r2SCAN+rVV10 gives PbInSnBr5 (No. 15) a Vzz(Sn) of -7.97 ×10²¹ V/m² and a tin electric field gradient (EFG) asymmetry parameter of 0.27.
DFT-r2SCAN gives ZnSiN2 (No. 122) a Vzz(N) of -1.27 ×10²¹ V/m², a nitrogen electric field gradient (EFG) asymmetry parameter of 0.67, an abs(CQ) for N of 0.628 MHz and a highest zero-field quadrupole resonance frequency of the N nuclei of 0.577 MHz.
DFT-r2SCAN gives LuSc(BO3)2 (No. 148) a Vzz(O) of -5.68 ×10²¹ V/m², an oxygen electric field gradient (EFG) asymmetry parameter of 0.90, an abs(CQ) for O of 3.52 MHz and a highest zero-field quadrupole resonance frequency of the O nuclei of 0.945 MHz.
DFT-r2SCAN gives Ag5Au6Ga (No. 71) a Vzz(Ga) of -1.37 ×10²¹ V/m², a gallium electric field gradient (EFG) asymmetry parameter of 0.20, an abs(CQ) for Ga of 5.68 MHz and a highest zero-field quadrupole resonance frequency of the Ga nuclei of 2.86 MHz.
DFT-r2SCAN gives Fe2CoAl8 (No. 12) a Vzz(Fe) of 3.78 ×10²¹ V/m², an iron electric field gradient (EFG) asymmetry parameter of 0.44, a Vzz(Co) of 4.94 ×10²¹ V/m², a cobalt electric field gradient (EFG) asymmetry parameter of 0.55, an abs(CQ) for Co of 50.2 MHz and a highest zero-field quadrupole resonance frequency of the Co nuclei of 10.4 MHz.
DFT-r2SCAN gives As3P (No. 63) a Vzz(P) of -2.48 ×10²¹ V/m² and a phosphorus electric field gradient (EFG) asymmetry parameter of 0.61.
DFT-r2SCAN gives K6Hg2O (No. 225) a Vzz(K) of -4.12 ×10²¹ V/m², a potassium electric field gradient (EFG) asymmetry parameter of 0.00, an abs(CQ) for K of 6.00 MHz, a highest zero-field quadrupole resonance frequency of the K nuclei of 3.00 MHz, a Vzz(Hg) of 0.00 ×10²¹ V/m² and a Vzz(O) of 0.00 ×10²¹ V/m².
DFT-r2SCAN predicts that InZrS2 (No. 160) has a Vzz(In) of 11.7 ×10²¹ V/m², an indium electric field gradient (EFG) asymmetry parameter of 0.00, an abs(CQ) for In of 218 MHz, a highest zero-field quadrupole resonance frequency of the In nuclei of 36.4 MHz, a Vzz(Zr) of -2.25 ×10²¹ V/m² and a zirconium electric field gradient (EFG) asymmetry parameter of 0.00.
DFT-r2SCAN predicts that Ba8Si6Bi (No. 60) has a Vzz(Bi) of 25.3 ×10²¹ V/m², a bismuth electric field gradient (EFG) asymmetry parameter of 0.03, an abs(CQ) for Bi of 258 MHz and a highest zero-field quadrupole resonance frequency of the Bi nuclei of 43.0 MHz.
r2SCAN+U predicts that SnV2(P2O7)2 (No. 1) has a Vzz(Sn) of -8.71 ×10²¹ V/m² and a tin electric field gradient (EFG) asymmetry parameter of 1.
DFT-r2SCAN gives Hf5Fe4Rh (No. 123) a Vzz(Rh) of -4.72 ×10²¹ V/m² and a rhodium electric field gradient (EFG) asymmetry parameter of 0.00.
DFT-r2SCAN predicts that ZrTi4Co (No. 12) has a Vzz(Zr) of 5.60 ×10²¹ V/m², a zirconium electric field gradient (EFG) asymmetry parameter of 0.63, an abs(CQ) for Zr of 23.8 MHz, a highest zero-field quadrupole resonance frequency of the Zr nuclei of 6.71 MHz, a Vzz(Co) of 1.54 ×10²¹ V/m² and a cobalt electric field gradient (EFG) asymmetry parameter of 0.10.
DFT-r2SCAN gives La3Zn2Si4 (No. 12) a Vzz(Zn) of 2.41 ×10²¹ V/m², a zinc electric field gradient (EFG) asymmetry parameter of 0.43, an abs(CQ) for Zn of 7.10 MHz and a highest zero-field quadrupole resonance frequency of the Zn nuclei of 2.06 MHz.
r2SCAN+rVV10 gives RbCdSnBr5 (No. 15) a Vzz(Rb) of 3.68 ×10²¹ V/m², a rubidium electric field gradient (EFG) asymmetry parameter of 0.08, an abs(CQ) for Rb of 11.9 MHz, a highest zero-field quadrupole resonance frequency of the Rb nuclei of 5.95 MHz, a Vzz(Cd) of -4.19 ×10²¹ V/m² and a cadmium electric field gradient (EFG) asymmetry parameter of 0.51.
r2SCAN+rVV10 gives (NH4)2SrFe(CN)6·2H2O (No. 15) a Vzz(Sr) of 3.05 ×10²¹ V/m², a strontium electric field gradient (EFG) asymmetry parameter of 0.88, an abs(CQ) for Sr of 22.5 MHz, a highest zero-field quadrupole resonance frequency of the Sr nuclei of 3.50 MHz, a Vzz(Fe) of -0.55 ×10²¹ V/m² and an iron electric field gradient (EFG) asymmetry parameter of 0.70.
DFT-r2SCAN predicts that ordered Sr1.5Ca0.5NCl (No. 8) has a Vzz(Ca) of 2.68 ×10²¹ V/m², a calcium electric field gradient (EFG) asymmetry parameter of 0.12, an abs(CQ) for Ca of 2.65 MHz and a highest zero-field quadrupole resonance frequency of the Ca nuclei of 0.566 MHz.
r2SCAN+U gives NiAl2TeO6 (C2/c) a Vzz(Ni) of 3.88 ×10²¹ V/m², a nickel electric field gradient (EFG) asymmetry parameter of 0.01, an abs(CQ) for Ni of 15.2 MHz, a highest zero-field quadrupole resonance frequency of the Ni nuclei of 7.60 MHz, a Vzz(Al) of -1.76 ×10²¹ V/m² and an aluminum electric field gradient (EFG) asymmetry parameter of 0.91.
DFT-r2SCAN predicts that Hf3Ge (No. 86) has a Vzz(Ge) of 2.56 ×10²¹ V/m², a germanium electric field gradient (EFG) asymmetry parameter of 0.58, an abs(CQ) for Ge of 12.1 MHz and a highest zero-field quadrupole resonance frequency of the Ge nuclei of 1.97 MHz.
r2SCAN+rVV10 gives Y3In3TiTe8 (No. 166) a Vzz(Ti) of -4.80 ×10²¹ V/m², a titanium electric field gradient (EFG) asymmetry parameter of 0.64, an abs(CQ) for Ti of 28.7 MHz and a highest zero-field quadrupole resonance frequency of the Ti nuclei of 5.88 MHz.
DFT-r2SCAN predicts that MgRhPd6 (No. 123) has a Vzz(Mg) of 0.05 ×10²¹ V/m², a magnesium electric field gradient (EFG) asymmetry parameter of 0.00, an abs(CQ) for Mg of 0.242 MHz, a highest zero-field quadrupole resonance frequency of the Mg nuclei of 0.073 MHz, a Vzz(Rh) of -0.40 ×10²¹ V/m² and a rhodium electric field gradient (EFG) asymmetry parameter of 0.00.
DFT-r2SCAN predicts that Chevrel-phase CuMo3S4 (No. 2) has a Vzz(Cu) of 1.80 ×10²¹ V/m², a copper electric field gradient (EFG) asymmetry parameter of 0.92, an abs(CQ) for Cu of 9.57 MHz and a highest zero-field quadrupole resonance frequency of the Cu nuclei of 5.41 MHz.
r2SCAN+rVV10 predicts that LiBe2AlTe4 (No. 121) has a Vzz(Li) of -0.022 ×10²¹ V/m², a lithium electric field gradient (EFG) asymmetry parameter of 0.00, an abs(CQ) for Li of 0.021 MHz, a highest zero-field quadrupole resonance frequency of the Li nuclei of 0.011 MHz, a Vzz(Be) of 0.073 ×10²¹ V/m² and a beryllium electric field gradient (EFG) asymmetry parameter of 0.00.
r2SCAN+U gives Rb2UI6 (No. 14) a Vzz(Rb) of -0.94 ×10²¹ V/m², a rubidium electric field gradient (EFG) asymmetry parameter of 0.61, an abs(CQ) for Rb of 3.03 MHz and a highest zero-field quadrupole resonance frequency of the Rb nuclei of 1.60 MHz.
DFT-r2SCAN gives FrSb(PO4)2 (No. 147) a Vzz(Fr) of 11.0 ×10²¹ V/m², a francium electric field gradient (EFG) asymmetry parameter of 0.00, a Vzz(Sb) of -0.099 ×10²¹ V/m², an antimony electric field gradient (EFG) asymmetry parameter of 0.00, an abs(CQ) for Sb of 1.30 MHz and a highest zero-field quadrupole resonance frequency of the Sb nuclei of 0.389 MHz.
DFT-r2SCAN predicts that BaAg2In (No. 194) has a Vzz(In) of 8.90 ×10²¹ V/m², an indium electric field gradient (EFG) asymmetry parameter of 0.00, an abs(CQ) for In of 166 MHz and a highest zero-field quadrupole resonance frequency of the In nuclei of 27.7 MHz.
DFT-r2SCAN predicts that CaLa2ZrO6 (No. 148) has a Vzz(O) of 2.44 ×10²¹ V/m², an oxygen electric field gradient (EFG) asymmetry parameter of 0.46, an abs(CQ) for O of 1.51 MHz and a highest zero-field quadrupole resonance frequency of the O nuclei of 0.437 MHz.
DFT-r2SCAN gives RaLa2H8 (Immm) a Vzz(Ra) of -14.0 ×10²¹ V/m², a radium electric field gradient (EFG) asymmetry parameter of 0.75, a Vzz(La) of -6.18 ×10²¹ V/m², a lanthanum electric field gradient (EFG) asymmetry parameter of 0.26, an abs(CQ) for La of 30.8 MHz and a highest zero-field quadrupole resonance frequency of the La nuclei of 6.55 MHz.
DFT-r2SCAN gives Sr2Zn3GaSn4 (P-4m2) a Vzz(Sr) of 1.27 ×10²¹ V/m², a strontium electric field gradient (EFG) asymmetry parameter of 0.41, an abs(CQ) for Sr of 9.39 MHz, a highest zero-field quadrupole resonance frequency of the Sr nuclei of 1.54 MHz, a Vzz(Ga) of -4.84 ×10²¹ V/m² and a gallium electric field gradient (EFG) asymmetry parameter of 0.00.
DFT-r2SCAN gives LaPd3Rh4O12 (No. 204) a Vzz(La) of 0.00 ×10²¹ V/m², a Vzz(Rh) of 4.09 ×10²¹ V/m², a rhodium electric field gradient (EFG) asymmetry parameter of 0.00, a Vzz(O) of -9.96 ×10²¹ V/m², an oxygen electric field gradient (EFG) asymmetry parameter of 0.53 and an abs(CQ) for O of 6.17 MHz.
DFT-r2SCAN gives Y2NiRu3 (No. 166) a Vzz(Y) of -2.08 ×10²¹ V/m², an yttrium electric field gradient (EFG) asymmetry parameter of 0.00, a Vzz(Ni) of -1.88 ×10²¹ V/m², a nickel electric field gradient (EFG) asymmetry parameter of 0.00, an abs(CQ) for Ni of 7.38 MHz and a highest zero-field quadrupole resonance frequency of the Ni nuclei of 3.69 MHz.
r2SCAN+rVV10 gives K3Bi3SnS8 (No. 166) a Vzz(K) of -1.99 ×10²¹ V/m², a potassium electric field gradient (EFG) asymmetry parameter of 0.03, an abs(CQ) for K of 2.91 MHz, a highest zero-field quadrupole resonance frequency of the K nuclei of 1.45 MHz, a Vzz(Bi) of 3.62 ×10²¹ V/m² and a bismuth electric field gradient (EFG) asymmetry parameter of 0.67.
DFT-r2SCAN gives Zr3NiRhCuAl3 (No. 174) a Vzz(Zr) of 3.48 ×10²¹ V/m², a zirconium electric field gradient (EFG) asymmetry parameter of 0.12, an abs(CQ) for Zr of 14.8 MHz, a highest zero-field quadrupole resonance frequency of the Zr nuclei of 4.43 MHz, a Vzz(Ni) of 2.50 ×10²¹ V/m² and a nickel electric field gradient (EFG) asymmetry parameter of 0.00.